DFT results

At the DFT (r2SCAN) level, Na2LiCe3S6 [C2/m] shows an energy above hull of 19 meV/atom, a cohesive energy of 4.85 eV/atom and a density of 3.81 g/cm³.
According to r²SCAN+rVV10, YSe(100) covered by VIr3(100) has a work of separation of 2.68 J/m², a shortest distance across of 2.81 Å and a contact potential of 2.61 eV.